DFT results

formula & symmetry & theory & result \\
\hline
ScRhSn intermetallic & P6$_3$/mmc, No. 194 & r²SCAN & plasma frequency 4.98 eV; square root of the mean-square Fermi velocity 6.53 ×10⁵ m/s; ρλ 13.2 ×10⁻¹⁶ Ω m²; ω$_p$,min 4.39 eV; maximum plasma frequency 5.98 eV; resistivity–mean free path product along the best axis 9.03 ×10⁻¹⁶ Ω m² \\
Sc$_4$AuAl$_{12}$ intermetallic & Im$\bar{3}$m, No. 229 & r²SCAN & plasma frequency 3.21 eV; square root of the mean-square Fermi velocity 4.67 ×10⁵ m/s; ρλ 24.3 ×10⁻¹⁶ Ω m² \\
tin bismuth antimonide (Sn$_4$BiSb$_2$) & R$\bar{3}$m, No. 166 & r2SCAN+rVV10 & plasma frequency 5.92 eV; square root of the mean-square Fermi velocity 11.1 ×10⁵ m/s; ρλ 16.6 ×10⁻¹⁶ Ω m²; ω$_p$,min 4.80 eV; maximum plasma frequency 6.40 eV; resistivity–mean free path product along the best axis 14.5 ×10⁻¹⁶ Ω m² \\
strontium silver gold antimonide (Sr$_2$AgAu$_3$Sb$_4$) & P$\bar{4}$m2, No. 115 & r2SCAN+rVV10 & plasma frequency 4.14 eV; square root of the mean-square Fermi velocity 7.58 ×10⁵ m/s; ρλ 23.8 ×10⁻¹⁶ Ω m²; ω$_p$,min 2.35 eV; maximum plasma frequency 4.78 eV; resistivity–mean free path product along the best axis 18.2 ×10⁻¹⁶ Ω m² \\
palladium silver sulfide (Pd$_3$AgS) & Pma2, No. 28 & r²SCAN & plasma frequency 3.21 eV; square root of the mean-square Fermi velocity 3.84 ×10⁵ m/s; ρλ 19.9 ×10⁻¹⁶ Ω m²; ω$_p$,min 2.84 eV; maximum plasma frequency 3.45 eV; resistivity–mean free path product along the best axis 17.3 ×10⁻¹⁶ Ω m² \\
W2MoMn5B2 & P4/mbm & r²SCAN & plasma frequency 2.43 eV; square root of the mean-square Fermi velocity 2.12 ×10⁵ m/s; ρλ 19.3 ×10⁻¹⁶ Ω m²; ω$_p$,min 1.82 eV; maximum plasma frequency 3.33 eV; resistivity–mean free path product along the best axis 10.9 ×10⁻¹⁶ Ω m² \\
LiMg$_3$Zn intermetallic & Cmcm, No. 63 & r²SCAN & plasma frequency 5.85 eV; square root of the mean-square Fermi velocity 10.2 ×10⁵ m/s; ρλ 15.4 ×10⁻¹⁶ Ω m²; ω$_p$,min 5.48 eV; maximum plasma frequency 6.04 eV; resistivity–mean free path product along the best axis 14.5 ×10⁻¹⁶ Ω m² \\
La2RhPt3Zn4 & P-4m2 & r²SCAN & plasma frequency 3.97 eV; square root of the mean-square Fermi velocity 4.82 ×10⁵ m/s; ρλ 16.2 ×10⁻¹⁶ Ω m²; ω$_p$,min 3.38 eV; maximum plasma frequency 4.23 eV; resistivity–mean free path product along the best axis 14.4 ×10⁻¹⁶ Ω m² \\
Ca$_2$CuSn$_6$ intermetallic & Amm2, No. 38 & r²SCAN & plasma frequency 4.74 eV; square root of the mean-square Fermi velocity 8.19 ×10⁵ m/s; ρλ 19.4 ×10⁻¹⁶ Ω m²; ω$_p$,min 2.16 eV; maximum plasma frequency 5.82 eV; resistivity–mean free path product along the best axis 13.2 ×10⁻¹⁶ Ω m² \\
calcium iron silicide (CaFe$_2$Si$_2$) & I4/mmm, No. 139 & r²SCAN & plasma frequency 2.09 eV; square root of the mean-square Fermi velocity 2.71 ×10⁵ m/s; ρλ 32.2 ×10⁻¹⁶ Ω m²; ω$_p$,min 1.74 eV; maximum plasma frequency 2.24 eV; resistivity–mean free path product along the best axis 28.2 ×10⁻¹⁶ Ω m² \\
strontium gold silicide (Sr$_2$Au$_5$Si$_3$) & Ibam, No. 72 & r²SCAN & plasma frequency 3.25 eV; square root of the mean-square Fermi velocity 5.03 ×10⁵ m/s; ρλ 25.6 ×10⁻¹⁶ Ω m²; ω$_p$,min 3.10 eV; maximum plasma frequency 3.50 eV; resistivity–mean free path product along the best axis 21.3 ×10⁻¹⁶ Ω m² \\
rubidium barium actinium fluoride (Rb$_2$BaAcF$_8$) & I$\bar{4}$m2, No. 119 & r²SCAN & plasma frequency 0.41 eV; square root of the mean-square Fermi velocity 0.30 ×10⁵ m/s; ρλ 97.4 ×10⁻¹⁶ Ω m²; ω$_p$,min 0.15 eV; maximum plasma frequency 0.50 eV; resistivity–mean free path product along the best axis 69.6 ×10⁻¹⁶ Ω m² \\
Mg8PdCu2 & Immm & r²SCAN & plasma frequency 6.09 eV; square root of the mean-square Fermi velocity 8.84 ×10⁵ m/s; ρλ 12.3 ×10⁻¹⁶ Ω m²; ω$_p$,min 5.58 eV; maximum plasma frequency 6.87 eV; resistivity–mean free path product along the best axis 10.3 ×10⁻¹⁶ Ω m² \\
Ta$_4$GeC$_2$N & P$\bar{6}$m2, No. 187 & r²SCAN & plasma frequency 5.20 eV; square root of the mean-square Fermi velocity 6.37 ×10⁵ m/s; ρλ 12.0 ×10⁻¹⁶ Ω m²; ω$_p$,min 3.80 eV; maximum plasma frequency 5.77 eV; resistivity–mean free path product along the best axis 10.1 ×10⁻¹⁶ Ω m² \\
NiAg$_2$Zn$_3$ intermetallic & Cmmm, No. 65 & r²SCAN & plasma frequency 7.43 eV; square root of the mean-square Fermi velocity 9.39 ×10⁵ m/s; ρλ 8.57 ×10⁻¹⁶ Ω m²; ω$_p$,min 7.30 eV; maximum plasma frequency 7.54 eV; resistivity–mean free path product along the best axis 8.24 ×10⁻¹⁶ Ω m² \\
Fe$_5$Co$_6$Zn intermetallic & Immm, No. 71 & r²SCAN & plasma frequency 5.73 eV; square root of the mean-square Fermi velocity 9.95 ×10⁵ m/s; ρλ 15.6 ×10⁻¹⁶ Ω m²; ω$_p$,min 5.60 eV; maximum plasma frequency 5.81 eV; resistivity–mean free path product along the best axis 15.2 ×10⁻¹⁶ Ω m² \\
magnesium cobalt germanide (MgCoGe$_2$) & Cmcm, No. 63 & r²SCAN & plasma frequency 3.94 eV; square root of the mean-square Fermi velocity 5.14 ×10⁵ m/s; ρλ 17.4 ×10⁻¹⁶ Ω m²; ω$_p$,min 3.50 eV; maximum plasma frequency 4.17 eV; resistivity–mean free path product along the best axis 15.1 ×10⁻¹⁶ Ω m² \\
LaPt$_2$CuAl intermetallic & I$\bar{4}$m2, No. 119 & r²SCAN & plasma frequency 5.01 eV; square root of the mean-square Fermi velocity 6.74 ×10⁵ m/s; ρλ 13.6 ×10⁻¹⁶ Ω m²; ω$_p$,min 4.24 eV; maximum plasma frequency 5.35 eV; resistivity–mean free path product along the best axis 11.9 ×10⁻¹⁶ Ω m² \\
MgAu$_3$Al intermetallic & Pmmm, No. 47 & r²SCAN & plasma frequency 7.15 eV; square root of the mean-square Fermi velocity 11.3 ×10⁵ m/s; ρλ 11.3 ×10⁻¹⁶ Ω m²; ω$_p$,min 6.73 eV; maximum plasma frequency 7.68 eV; resistivity–mean free path product along the best axis 10.3 ×10⁻¹⁶ Ω m² \\
ScZr$_2$Ga$_9$ intermetallic & P4/mmm, No. 123 & r²SCAN & plasma frequency 6.33 eV; square root of the mean-square Fermi velocity 9.27 ×10⁵ m/s; ρλ 12.3 ×10⁻¹⁶ Ω m²; ω$_p$,min 6.32 eV; maximum plasma frequency 6.33 eV; resistivity–mean free path product along the best axis 12.2 ×10⁻¹⁶ Ω m² \\
Ni$_2$PdZn$_4$ intermetallic & I4/mmm, No. 139 & r²SCAN & plasma frequency 4.63 eV; square root of the mean-square Fermi velocity 5.61 ×10⁵ m/s; ρλ 14.5 ×10⁻¹⁶ Ω m²; ω$_p$,min 4.16 eV; maximum plasma frequency 4.85 eV; resistivity–mean free path product along the best axis 13.2 ×10⁻¹⁶ Ω m² \\
yttrium titanium indium nitride (Y$_2$TiInN) & P4/mmm, No. 123 & r²SCAN & plasma frequency 1.90 eV; square root of the mean-square Fermi velocity 2.77 ×10⁵ m/s; ρλ 40.1 ×10⁻¹⁶ Ω m²; ω$_p$,min 1.72 eV; maximum plasma frequency 2.22 eV; resistivity–mean free path product along the best axis 29.4 ×10⁻¹⁶ Ω m² \\
Ti$_4$Ni$_{15}$Ga intermetallic & P4/mmm, No. 123 & r²SCAN & plasma frequency 2.03 eV; square root of the mean-square Fermi velocity 2.42 ×10⁵ m/s; ρλ 41.0 ×10⁻¹⁶ Ω m²; ω$_p$,min 1.44 eV; maximum plasma frequency 2.27 eV; resistivity–mean free path product along the best axis 32.6 ×10⁻¹⁶ Ω m² \\
La$_4$RuGa intermetallic & C2/c, No. 15 & r²SCAN & plasma frequency 1.83 eV; square root of the mean-square Fermi velocity 2.47 ×10⁵ m/s; ρλ 39.3 ×10⁻¹⁶ Ω m²; ω$_p$,min 1.66 eV; maximum plasma frequency 2.09 eV; resistivity–mean free path product along the best axis 30.7 ×10⁻¹⁶ Ω m² \\